DFT results

Task: estimate the Boltzmann equation in the hybrid HSE06 result for V2O3F [Cmcm] (remark: without scattering by spins).
Answer: lattice thermal conductivity anisotropy ratio κ_max/κ_min at room temperature (BTE, HSE06) 1.99, min. principal κL (300 K, BTE, HSE06) 12.31 W/(m·K) and HSE06-BTE ⟨κl⟩ at room temperature 19.46 W/(m·K)